Computed values

| compound | space group | functional | remark | result |
|---|---|---|---|---|
| Cu2InGaO4 | P-3m1 | BLYP | - | unit-cell volume 106.1 Å³; number of formula units Z 1 |
| Sr2NiTaO6 | I4/m | r2SCAN+U | - | cell volume V 242.0 Å³; number of atoms in the cell 20 |
| TaAu | P4/nmm | EAM (force field) | doubtful: it relaxed to a cell whose proportions differ from the given one's by over 8% | cell volume V 73.17 Å³; number of formula units Z 2; volume per atom 18.29 Å³ |
| hexagonal MgB2 | - | PBE | - | volume of the conventional unit cell 28.83 Å³; number of formula units Z 1; volume per atom 9.610 Å³ |
| cubic LaAlO3 | - | PBE | - | unit cell volume (5 atoms) 55.64 Å³ |
| Sn4S6SeTe | R3m | PBEsol | - | conventional cell volume (hexagonal axes, 36 atoms) 886.4 Å³ |
| CdCoF5 | Immm | SevenNet-l3i5 (machine-learned potential) | - | cell volume V 203.3 Å³; number of formula units Z 2; volume per atom 14.52 Å³ |
| Ta2RuPtSn2 | P-4m2 | r²SCAN | - | unit cell volume 119.1 Å³; number of atoms in the cell 6 |
| Ru9Pt | P-6m2 | GFN1-xTB (tight binding) | - | volume of the conventional unit cell (Z = 1) 145.7 Å³ |
| Li2Mg | Cmcm | SevenNet-l3i5 (machine-learned potential) | - | cell volume 246.0 Å³; number of atoms in the cell 12 |
| TmZn3 | Pnma | r²SCAN | - | unit cell volume 277.9 Å³; number of atoms in the cell 16; volume per atom 17.37 Å³ |
| Mg2Zr7Pt | P4mm | r²SCAN | - | conventional cell volume (Z = 1) 220.6 Å³ |
| D022 VAl3 | I4/mmm | PBEsol | - | cell volume 115.9 Å³; number of formula units Z 2 |
| rhombohedral CsPbF3 | - | PBE | - | unit-cell volume (hexagonal axes) 703.5 Å³; number of formula units Z 6; volume per atom 23.45 Å³ |
| Ta2MoAu | Fm-3m | r2SCAN+SOC | - | volume of the conventional unit cell (16 atoms) 274.1 Å³; volume per atom 17.13 Å³ |
| La2Cu3Sn6 | Cmcm | r²SCAN | - | unit cell volume 1049 Å³; number of formula units Z 4 |
| Ba4Zr3PbO12 | Im-3m | MACE-MPA-0 (machine-learned potential) | - | cell volume V 626.5 Å³; number of formula units Z 2 |
| Li3La | Fm-3m | PBE | - | conventional cell volume 416.7 Å³; number of formula units Z 4 |
| VNb3 | Fm-3m | vdW-DF-cx | - | unit cell volume (16 atoms) 265.1 Å³ |
| LuYB4 | P6/mmm | r²SCAN | - | unit cell volume 69.72 Å³; number of atoms in the cell 6 |
| KAg2PS4 | I-42m | rev-vdW-DF2 | - | cell volume 358.1 Å³; number of atoms in the cell 16; volume per atom 22.38 Å³ |
| Mg3Hf2TiPd6 | Cmmm | HSE12 | - | unit-cell volume 408.9 Å³; number of atoms in the cell 24; volume per atom 17.04 Å³ |
| Hg3OCl4 | P2_13 | r2SCAN+rVV10 | - | unit-cell volume 775.4 Å³; number of atoms in the cell 32; volume per atom 24.23 Å³ |
| HfSn2GeO8 | Imm2 | MACE-MPA-0+D3(BJ) (machine-learned potential) | - | unit cell volume 280.8 Å³; number of formula units Z 2 |